Calculated properties

ordered GeS0.5Se0.5 (P4/mmm)
functional: SevenNet-l3i5 (machine-learned potential)
unit-cell volume (4 atoms): 86.68 Å³
volume per atom: 21.67 Å³

Ga2 Pt3 Sr1 (P6/mmm)
functional: HSEsol+SOC
unit-cell volume: 107.1 Å³
number of atoms in the cell: 6